With SevenNet-0 (machine-learned potential), we obtain for Pb₂Fe₂Lu (space group I4/mmm, #139) (remark: doubtful: it relaxed to a cell whose proportions differ from the given one's by over 8%) a cell volume (Z = 2) of 212.1 Å³.

With r2SCAN, we obtain for Mg3CdS3Se (space group Pmmm) a volume of the unit cell of 152.0 Å³, a number of atoms in the cell of 8 and a volume per atom of 19.00 Å³.

With HISS, we obtain for kesterite SnZnAgCuS₄ a volume of the conventional unit cell of 342.3 Å³ and a number of formula units Z of 2.

With r2SCAN, we obtain for AlMn (space group P1̄, #2) a cell volume V (28 atoms) of 390.6 Å³.

Calculations on ordered NbSe₁.₂₅Te₀.₇₅ (space group P3m1, #156) with PBE+D3(BJ) yield a conventional cell volume (12 atoms) of 272.8 Å³ and a volume per atom of 22.74 Å³.

With MACE-MPA-0 (machine-learned potential), we obtain for Co₂LaBO₆ (space group R32, #155) a volume of the unit cell (hexagonal axes) of 326.6 Å³, a number of formula units Z of 3 and a volume per atom of 10.89 Å³.

Calculations on CaInAlTe4 (space group P4/nbm) with r2SCAN+D4 yield a volume of the conventional unit cell of 464.6 Å³, a number of formula units Z of 2 and a volume per atom of 33.18 Å³.

With PBEsol+D3(BJ), we obtain for anti-CdCl2-type Cs2O (space group R-3m) a conventional cell volume (hexagonal axes, Z = 3) of 269.9 Å³.